Computed values

We ran r²SCAN on PdMnLaSi₂ [I4̄m2, #119] and found that its interband part of Im ε(ω) at a photon energy of 0.5 eV is 25, its interband part of Im ε(ω) at a photon energy of 0.75 eV is 22, its interband part of Im ε(ω) at a photon energy of 1 eV is 16, its interband part of Im ε(ω) at a photon energy of 1.25 eV is 13, its interband part of Im ε(ω) at a photon energy of 1.5 eV is 16 and its interband part of Im ε(ω) at a photon energy of 2 eV is 18. When Ga₃ZnPt₄Ca₂ [P4̄m2, #115] is calculated with r²SCAN, the product of resistivity and electron mean free path along the least favourable axis is 21.4 ×10⁻¹⁶ Ω m². When Sr6Pt2In [Immm] is calculated with r²SCAN, the μ_0M_s is 0.035 T and the degree of spin polarisation at the Fermi energy is -36 %. When Ca2PtIrN2 [Pmmm] is calculated with r²SCAN, the bandgap calculated with spin–orbit coupling (SOC) is 0.00 eV. When In2TeO6 [P321] (at 600 K) is calculated with r²SCAN, the force from third-order IFCs as % of that from second-order IFCs at classical thermal displacements is 18, the percent of heat-carrying phonon scattering due to four-phonon processes is 6 and the coherences' conductivity κC as a percentage of total lattice thermal conductivity is 14. When Ga₃PtRh₂ [P3̄m1, #164] is calculated with r²SCAN, the closest Rh–Ga contact distance is 2.57 angstrom and the closest Pt–Ga contact distance is 2.63 angstrom. We ran r²SCAN on AlNaP [C2/m, #12] and found that its per-atom electron population of the occupied Al(3p) states is 1.9, its per-atom electron population of the occupied P(3p) states is 4.2 and its DOS-weighted average of E − E_VBM over occupied P 3p states is -3.15 eV. When interstitial Ni in HfO2 [Pca21] (in the growth that favours it most) is calculated with r²SCAN with HSE06 band edges (remark: further charges may be stable), the defect formation energy of the +4 charge state for EF at the valence band edge is -4.18 eV, the defect formation energy of the +3 charge state for EF at the valence band edge is -3.52 eV, the defect formation energy of the +2 charge state for EF at the valence band edge is -2.45 eV, the defect formation energy of the 0 charge state for EF at the valence band edge is 4.08 eV and the defect formation energy of the -1 charge state for EF at the valence band edge is 9.25 eV. We ran r²SCAN on BaPd2PtIn4 [R-3m] and found that its g(EF) is 0.35 per eV per atom. We ran r²SCAN+U on Pd₃CoBi₂O₈ [P1̄, #2] and found that its interband part of Im ε(ω) at a photon energy of 3 eV is 7.0 and its interband part of Im ε(ω) at a photon energy of 5 eV is 9.1. When La₄SrON₄ [I4/m, #87] is calculated with r²SCAN with spin–orbit coupling (remark: The undoped crystal's own electrons and holes change the coefficient by 10 μV/K or more up to 10¹⁸ per cm³ at 600 K and up to 10¹⁹ at 900 K, and the second set's often at heavier doping and lower temperature too. Those values, of which some even have their sign reversed, hang on the gap, and on giving electrons and holes the same relaxation time. r2SCAN usually makes a gap too narrow. HSE06 gives these bands a gap of 1.31 eV), the σaa/τ at zero doping and T = 600 K is 0.0070 ×10¹⁸ per Ω m s, the σaa/τ at zero doping and T = 900 K is 0.15 ×10¹⁸ per Ω m s, the undoped electrical conductivity over relaxation time along the c axis at 600 K is 0.015 ×10¹⁸ per Ω m s and the undoped electrical conductivity over relaxation time along the c axis at 900 K is 0.31 ×10¹⁸ per Ω m s. We ran r²SCAN on Sn₂PSe [R3̄m, #166] and found that its N(EF) including spin-orbit coupling is 0.46 per eV per atom. We ran r²SCAN+rVV10 on Au₂Y₅Te₂ [Cmce, #64] and found that its total spin mag. moment incl. SO coupling is 0.34 μB per formula unit. We ran r²SCAN with HSE06's shift on a-Si₂₁.₁Al₁₄.₇O₆₄.₂ (remark: a learned potential made the glass) and found that its theoretical Tauc optical gap is 6.467 eV and its n at 633 nm is 1.504. When WNb₂B₆ [R3̄m, #166] is calculated with PBEsol, the density of electronic states g(E) within roughly 0.2 eV on either side of the Fermi level is 0.408 states/eV per atom, the isotropic shear modulus μ (Hill approximation) is 192.7 GPa, the aggregate Young's modulus Y (VRH) is 479.8 GPa, the elastic stiffness coefficient c11 is 611.9 GPa, the elastic stiffness coefficient c12 is 141.8 GPa and the elastic stiffness coefficient c13 is 226.4 GPa. We ran r²SCAN on PrAsS [Pnma, #62] and found that its interband part of Im ε(ω) at a photon energy of 0.5 eV is 13, its interband part of Im ε(ω) at a photon energy of 0.75 eV is 12, its interband part of Im ε(ω) at a photon energy of 1 eV is 13, its interband part of Im ε(ω) at a photon energy of 1.25 eV is 12, its interband part of Im ε(ω) at a photon energy of 1.5 eV is 11 and its interband part of Im ε(ω) at a photon energy of 2 eV is 11. When V₈C₃N₂ [C2/m, #12] is calculated with r²SCAN, the V 3d contribution to N(EF) in states per eV per V atom is 1.00, the C 2p contribution to N(EF) in states per eV per C atom is 0.060 and the N 2p contribution to N(EF) in states per eV per N atom is 0.065. We ran LDA on Se substituting for S (next to 6 Hf) in HfZrCS [P-6m2] (1 in 8) and found that its density of electronic states g(E) within roughly 0.4 eV on either side of the Fermi level is 0.223 states/eV per atom. When Ga₃Rh₄Ge [P4/mmm, #123] is calculated with r²SCAN (remark: metallic, and in good metals electrons carry most of the heat), the B/G ratio is 3.65, the longitudinal acoustic velocity is 5.14 km s⁻¹, the transverse speed of sound is 2.30 km s⁻¹, the Debye-averaged speed of sound is 2.60 km s⁻¹, the Debye temp. is 323 K and the minimal lattice thermal conductivity (k_min) is 0.95 W/(m K). When W₂ScYC₃ [Cm, #8] is calculated with r²SCAN (remark: metallic, and in good metals electrons carry most of the heat), the B/G ratio is 1.52, the longitudinal acoustic velocity is 6.10 km s⁻¹, the transverse speed of sound is 3.61 km s⁻¹, the Debye-averaged speed of sound is 4.00 km s⁻¹, the Debye temp. is 495 K and the minimal lattice thermal conductivity (k_min) is 1.3 W/(m K). We ran r²SCAN+rVV10 on NpSrLi₂Br₈ [P1̄, #2] and found that its hole effective mass along a direction 10° from [110] is 8.0 m_0, its hole effective mass along a direction 22° from [11̄0] is 12 m_0 and its hole effective mass at 20° from the normal to the ab plane is 13 m_0. We ran r²SCAN on IrZrP [Pnma, #62] and found that its elastic stiffness C11 is 321 GPa, its elastic stiffness C12 is 191 GPa, its elastic stiffness C13 is 161 GPa, its elastic stiffness C22 is 348 GPa, its elastic stiffness C23 is 148 GPa and its elastic stiffness C33 is 423 GPa. When C₂H₇N₄O₅PZn [P2₁/c, #14] is calculated with r²SCAN+rVV10, the per-atom electron population of the occupied Zn(3d) states is 9.9, the DOS-weighted average of E − E_VBM over occupied Zn 3d states is -4.03 eV, the per-atom electron population of the occupied C(2p) states is 1.8, the DOS-weighted average of E − E_VBM over occupied C 2p states is -6.34 eV, the per-atom electron population of the occupied P(3p) states is 1.1 and the DOS-weighted average of E − E_VBM over occupied P 3p states is -4.86 eV. We ran r²SCAN on the (010) surface of CoMnSi₂ [P2₁, #4] and found that its γ_surf is 1.9 J m-2. We ran MACE-MPA-0 (machine-learned potential) on Fe₅Si [P6̄2m, #189] ((0001) biaxial strain, ε = -0.5%) and found that its volume per atom is 11 Å³/atom. We ran r²SCAN with HSE06 band edges on CdS(0001) contacted by TiRu (remark: this method failed its lab check) and found that its Schottky barrier height for electrons is 0.17 eV and its Schottky barrier height for holes is 1.99 eV. When Mn on Mg's site in CaMg(AsO4)F [C2/c] is calculated with r²SCAN with HSE06 band edges, the free-to-bound emission linewidth at 300 K (electron capture in charge state +1) is 0.80 eV. We ran r²SCAN on Ru₂Cs₂OF₁₀ [P2/c, #13] and found that its average atomic basin volume of cesium from Bader analysis is 35.4 Å³, its average atomic basin volume of ruthenium from Bader analysis is 9.4 Å³, its average atomic basin volume of oxygen from Bader analysis is 13.5 Å³ and its average atomic basin volume of fluorine from Bader analysis is 15.6 Å³. When mobile electrons in vacancy-ordered double perovskite cesium hexabromoplatinate(IV) is calculated with HSE06 with spin–orbit coupling, the peak τ-scaled power factor σS²/τ at 300 K is 8.7 ×10¹⁰ W/(m K² s), the peak τ-scaled power factor σS²/τ at 600 K is 22 ×10¹⁰ W/(m K² s) and the peak τ-scaled power factor σS²/τ at 900 K is 33 ×10¹⁰ W/(m K² s). We ran r²SCAN on Ti₁₁BiN₁₁ [P4/nmm, #129] and found that its shear modulus G is 101 GPa and its modulus of elasticity is 244 GPa. When the (100) surface of Fe₆BC [Pmc2₁, #26] is calculated with r²SCAN, the γ_surf is 2.3 J m-2. We ran RPBE on the (011̄2) surface of Ti₈C₄O₃ [R3̄m, #166] and found that its N adsorption energy (RPBE) is -2.69 eV.